Calculated properties

Si2CSn [Ama2] by r2SCAN -> cell volume V (16 atoms) 276.0 Å³
ZrCdCs2Se4 [Fddd] by r2SCAN -> cell volume V 3557 Å³, number of atoms in the cell 64